{"compound": "FeP2 (010) on PbSe (110), fit 2", "method": "r2SCAN+rVV10", "ideal work of separation (W_sep) [J/m2]": 0.753, "minimum distance across the interface d_min [angstrom]": 2.31, "interface dipole [eV]": 1.25}
{"compound": "Cu2CdSnTe4 (001) on LaP (100)", "method": "r2SCAN+rVV10", "ideal work of separation (W_sep) [J/m2]": 0.90, "minimum distance across the interface d_min [angstrom]": 2.24, "interface dipole [eV]": 0.66}
{"compound": "W(110) on ZrO2(101) (tetragonal zirconia structure)", "method": "r2SCAN+rVV10", "remark": "this method failed a lab check: a work of adhesion's change between two substrates", "separation work [J/m2]": 1.79, "metal–substrate work of adhesion W_a (not exceeding 2σ_metal) [J/m2]": 1.79, "contact angle [degrees]": 123}
{"compound": "CsF (100) on Ba2ZrO4 (001)", "method": "r2SCAN+rVV10", "ideal work of separation (W_sep) [J/m2]": 0.800, "minimum distance across the interface d_min [angstrom]": 2.72, "interface dipole [eV]": -0.749}
{"compound": "Mo (110)/MoC (10−10) (tungsten carbide structure) interface", "method": "r2SCAN+rVV10", "separation work [J/m2]": 5.96, "metal–substrate work of adhesion W_a (not exceeding 2σ_metal) [J/m2]": 5.96, "contact angle [degrees]": 39.8, "interface spacing [angstrom]": 1.56}
{"compound": "PtS (101) on BP (110)", "method": "r2SCAN+rVV10", "ideal work of separation (W_sep) [J/m2]": 1.38, "minimum distance across the interface d_min [angstrom]": 1.92, "interface dipole [eV]": 0.32}
{"compound": "cubic CdSe (110) on TiCoSb (110)", "method": "r2SCAN+rVV10", "ideal work of separation (W_sep) [J/m2]": 1.84, "minimum distance across the interface d_min [angstrom]": 2.37, "interface dipole [eV]": 0.11}
{"compound": "Pnma NiGe(101) on I4/m Ti4O5(101)", "method": "r2SCAN+rVV10", "ideal work of separation (W_sep) [J/m2]": 3.37, "minimum distance across the interface d_min [angstrom]": 2.45, "Φ(film) − Φ(substrate) [eV]": 1.51}
{"compound": "Pm-3m Cu3Au(100) on P-6m2 WC(10-11)", "method": "r2SCAN+rVV10", "ideal work of separation (W_sep) [J/m2]": 3.72, "minimum distance across the interface d_min [angstrom]": 2.05, "Φ(film) − Φ(substrate) [eV]": 0.354}
{"compound": "Ibam SiS2(010) on Fd-3m Si(110), fit 3", "method": "r2SCAN+rVV10", "ideal work of separation (W_sep) [J/m2]": 0.138, "minimum distance across the interface d_min [angstrom]": 3.32, "interface dipole [eV]": -0.527}
{"compound": "P63/mmc WS2(0001) on R-3m KTbS2(0001)", "method": "r2SCAN+rVV10", "ideal work of separation (W_sep) [J/m2]": 0.26, "minimum distance across the interface d_min [angstrom]": 3.13, "interface dipole [eV]": 2.18}
{"compound": "Nd2O2Te (103) on CdZnTe2 (112) [zincblende (110)]", "method": "r2SCAN+rVV10", "ideal work of separation (W_sep) [J/m2]": 0.681, "minimum distance across the interface d_min [angstrom]": 2.00, "interface dipole [eV]": -1.22}
{"compound": "FeGa3 (111) on WSe2 (0001)", "method": "r2SCAN+rVV10", "ideal work of separation (W_sep) [J/m2]": 0.59, "minimum distance across the interface d_min [angstrom]": 2.62, "interface dipole [eV]": 0.18}
{"compound": "Pm-3m YB6(110) on P63mc CdS(11-20)", "method": "r2SCAN+rVV10", "remark": "this method failed a lab check: work of separation", "ideal work of separation (W_sep) [J/m2]": 1.05}
{"compound": "In (101)/Ru-terminated RuSi (111) (caesium chloride structure) interface", "method": "r2SCAN+rVV10", "separation work [J/m2]": 2.66, "metal–substrate work of adhesion W_a (not exceeding 2σ_metal) [J/m2]": 1.03, "contact angle [degrees]": 0, "interface spacing [angstrom]": 1.78}
{"compound": "TlSbTe2 (11-20) on SnO2 (100)", "method": "r2SCAN+rVV10", "ideal work of separation (W_sep) [J/m2]": 0.892, "minimum distance across the interface d_min [angstrom]": 2.07, "interface dipole [eV]": -1.52}